First-principles data

formula & symmetry & system & functional & remark & result \\
\hline
Mg-Ni-Zn compound MgNi$_{4}$Zn$_{3}$ & P4/mmm & cell parameters taken from MgPd$_{4}$Zn$_{3}$ & DFT-HSE06 & - & DOS near E$_{F}$ (about ±0.2 eV) 0.239 states/eV per atom; G$_{VRH}$ 38.34 GPa; E$_{VRH}$ 92.27 GPa; elastic tensor component C$_{11}$ 99.00 GPa; elastic tensor component C$_{12}$ 20.15 GPa; elastic tensor component C$_{13}$ 36.93 GPa \\
Cu$_{2}$TiTe$_{3}$ (copper titanium telluride) & - & Te-site I ($\mathrm{I_{Te}}$) (next to 3 Cu and 2 Ti) in a sheet, 5.56% I doping & DFT-r2SCAN & doubtful & vacuum work function 4.29 eV \\